When Ba₃Fe₂O₅Te (101) in P4/mmm (top layer half a plane of BaTe, then O, from the bulk band edges) is calculated with HSE06 hybrid DFT, the surface ionization energy is 3.59 eV.
We ran r2SCAN meta-GGA on BaTa₂V₂O₁₁ (0001) in R3̄m (top layer half a plane of Ba, then O, from the bulk band edges) and found that its surface ionization energy is 5.64 eV.
When a 2D form of HfSnPtSe₆ in R3 (number of layers: 2) is calculated with optB88-vdW, the surface ionization energy is 5.91 eV.
When the (11-20) surface of CdZnSe2 in R3m (10.3 Å film) is calculated with HSE06 hybrid DFT, the surface ionization energy is 6.29 eV.
We ran r2SCAN meta-GGA on Sr₂Bi₂O₅ (100) in Pnma (top layer O, then Bi, from the bulk band edges) and found that its surface ionization energy is 5.21 eV.
When Tl₂ZnSnSe₄ (110) in I4̄2m is calculated with r2SCAN meta-GGA, the surface ionization energy is 4.77 eV.
We ran HSE06 hybrid DFT on Bi₅Ga₃Cl₁₂ (101̄4) in R3̄c (top layer Cl, then Ga, Cl, Cl, BiCl, Cl, Cl and Bi, from the bulk band edges) and found that its surface ionization energy is 7.44 eV.
When GeSi (101̄4) in R3̄m is calculated with r2SCAN meta-GGA, the surface ionization energy is 4.97 eV.
When the (10-1) surface of CaMg5Se6 in C2/m (ending in Se over CaMg5Se4, from the bulk band edges) is calculated with r2SCAN meta-GGA, the surface ionization energy is 5.18 eV.
When the (101) surface of ScAsS3 in Pnma (ending in As over S and S, from the bulk band edges) is calculated with HSE06 hybrid DFT, the surface ionization energy is 5.55 eV.
We ran r2SCAN+U on AgMgNiF₆ (011) in C2/c (top layer F, then 2 F, from the bulk band edges) and found that its surface ionization energy is 7.63 eV.
We ran HSE06 hybrid DFT on a 2D form of CoI₂ (same cell size and shape as CdI₂) and found that its ionization potential is 6.92 eV.
When CaNb(PO₄)₂ (001) in C2/m (top layer half a plane of Ca, then O, from the bulk band edges) is calculated with r2SCAN meta-GGA, the surface ionization energy is 2.86 eV.
We ran r2SCAN+rVV10 on Hg₃ZnS₄ (110) in P4̄3m (top layer half a plane of Hg, then S, from the bulk band edges) and found that its surface ionization energy is 6.72 eV.
We ran HSE06 hybrid DFT on the (001) surface of Mg2SnSiP4 in I-4 (ending in half a plane of P over MgSi, from the bulk band edges) and found that its surface ionization energy is 6.25 eV.
We ran r2SCAN meta-GGA on Ba₃(BO₃)P (101̄0) in P6₃/mmc (top layer 2 O, then Ba₂B, from the bulk band edges) and found that its surface ionization energy is 2.32 eV.